crystal; space group; theory; formation energy [eV/atom]
LiRhAl₃; #63; r2SCAN+rVV10; -0.60